Simulation summary

rhombohedral ZnMg3O4 (space group #166) | r2SCAN | frequency of the strongest IR mode: 389 cm⁻¹ | intensity of the strongest infrared line: 2164 km/mol | total intensity of the IR-active modes: 4871 km/mol | highest polar LO phonon frequency: 701 cm⁻¹
monoclinic ZrTiO4 (zirconium titanate) (space group #13) | r2SCAN | frequency of the strongest IR mode: 420 cm⁻¹ | intensity of the strongest infrared line: 1684 km/mol | total intensity of the IR-active modes: 8827 km/mol | highest polar LO phonon frequency: 829 cm⁻¹
NASICON-type NZP | r2SCAN | frequency of the strongest IR mode: 1007 cm⁻¹ | intensity of the strongest infrared line: 7087 km/mol | total intensity of the IR-active modes: 20667 km/mol | highest polar LO phonon frequency: 1239 cm⁻¹
orthorhombic SnGeS2 (space group #31) | r2SCAN+rVV10 and r2SCAN | frequency of the strongest IR mode: 188 cm⁻¹ | intensity of the strongest infrared line: 898 km/mol | total intensity of the IR-active modes: 2619 km/mol | highest polar LO phonon frequency: 331 cm⁻¹
tetragonal NpLi4O5 (space group #87) | r2SCAN and HSE06 | frequency of the strongest IR mode: 593 cm⁻¹ | intensity of the strongest infrared line: 2207 km/mol | total intensity of the IR-active modes: 7495 km/mol | highest polar LO phonon frequency: 774 cm⁻¹
K2LiBO3 (space group C2) | r2SCAN | frequency of the strongest IR mode: 1148 cm⁻¹ | intensity of the strongest infrared line: 673 km/mol | total intensity of the IR-active modes: 3356 km/mol | highest polar LO phonon frequency: 1335 cm⁻¹
A-type yttrium(III) oxide | r2SCAN | frequency of the strongest IR mode: 223 cm⁻¹ | intensity of the strongest infrared line: 1594 km/mol | total intensity of the IR-active modes: 4292 km/mol | highest polar LO phonon frequency: 649 cm⁻¹
orthorhombic AlMgLa3SrO8 (space group #38) | r2SCAN | frequency of the strongest IR mode: 225 cm⁻¹ | intensity of the strongest infrared line: 2117 km/mol | total intensity of the IR-active modes: 11680 km/mol | highest polar LO phonon frequency: 751 cm⁻¹